Simulation summary

Q: What does r2SCAN-L give for HfRh2Cu in Fm-3m, no. 225?
A: The unit cell volume is 240.8 Å³ and the number of atoms in the cell is 16.

Q: What does LDA give for Cs2ZnSi in Cmcm, no. 63?
A: The unit cell volume is 553.4 Å³ and the number of atoms in the cell is 16.

Task: estimate the r2SCAN+rVV10 result for Mg3Pt2ZnSi2 in P3m1, no. 156.
Answer: unit cell volume 129.5 Å³ and number of formula units Z 1

Q: What does r2SCAN give for Yb2ScSbO6 in P21/c?
A: The unit cell volume (Z = 2) is 248.0 Å³.

Q: What does HSE06 give for MnPd3Pt2 in C2 (remark: not the ground state)?
A: The unit cell volume (Z = 2) is 180.8 Å³.

Task: estimate the r2SCAN result for alpha-Si3N4 in P31c.
Answer: unit cell volume (28 atoms) 292.6 Å³

Q: What does r2SCAN give for Y6BiSe3 in P2_1/m, no. 11?
A: The unit cell volume (20 atoms) is 554.2 Å³.

Task: estimate the PBE result for hcp Au in P6_3/mmc, no. 194.
Answer: unit cell volume 35.99 Å³ and number of atoms in the cell 2